1. TiMnCu$_{2}$S$_{4}$ (space group I$\bar{4}$2m, no. 121): r2SCAN and HSE06 electronic permittivity 7.84, ionic permittivity 2.91, refractive index 2.80, birefringence 0.137, reflectance below the gap 0.224, electronic polarisability 25.6 Å³ per formula unit
2. amorphous Ni$_{68}$Si$_{27}$Ta$_{5}$ alloy: r2SCAN meta-GGA (remark: a learned potential made the glass) harmonic heat capacity (100 K) 0.217 J/(g K), harmonic heat capacity (150 K) 0.301 J/(g K), harmonic heat capacity (200 K) 0.349 J/(g K), harmonic heat capacity (250 K) 0.377 J/(g K), harmonic heat capacity (300 K) 0.395 J/(g K), harmonic heat capacity (400 K) 0.414 J/(g K)
3. PdMgF$_{6}$ (space group R$\bar{3}$, no. 148), electrons: r2SCAN with spin–orbit coupling (remark: The electrons are so heavy that they may hop rather than move in bands, which the calculation assumes) Seebeck coefficient at 600 K (doping 1e+18 per cm³) -857 μV/K, Seebeck coefficient at 600 K (doping 1e+19 per cm³) -659 μV/K, Seebeck coefficient at 600 K (doping 1e+20 per cm³) -460 μV/K, Seebeck coefficient at 600 K (doping 1e+21 per cm³) -261 μV/K
4. Li$_{2}$MnHP$_{2}$O$_{8}$ (space group P2$_{1}$, no. 4): r2SCAN+U energy above hull 6 meV/atom, density 3.04 g/cm³